AlB3N4 [P3m1, No. 156] was studied in DFT-PBE, where its volume of the conventional unit cell (8 atoms) equals 56.92 Å³.

Within rVV10, weissbergite (thallium antimony disulfide) [P-1, No. 2] is found to have a volume of the conventional unit cell (Z = 4) of 447.4 Å³ and a volume per atom of 27.96 Å³.

K2LiCrBr6 (potassium lithium chromium bromide) [P-3m1, No. 164] was studied in r2SCAN+U+rVV10, where its unit cell volume equals 284.1 Å³ and its number of formula units Z equals 1.

GaAl3N4 (gallium aluminum nitride) [Pmn21, No. 31] was studied in DFT-HSE06, where its unit cell volume equals 169.9 Å³ and its number of formula units Z equals 2.